{"compound": "cubic Mn2NiGa", "method": "HSEsol", "total magnetic moment [μB per formula unit]": 9.0}
{"compound": "Pd5 Te4", "space_group": "P21", "method": "r2SCAN+rVV10", "total magnetic moment [μB per formula unit]": 0.00}